Computed values

Compound; Symmetry; System; Theory; Lithium vacancy migration energy Em (machine-learning interatomic potential) [eV]; Li vacancy migration barrier for 3D diffusion (machine-learning potential) [eV]
orthorhombic LiO₄RhSi; Imma, orthorhombic; ion: Li, by: vacancy; the learned potential PET-MAD (on structures that it relaxed and DFT didn't); 0.17; 0.52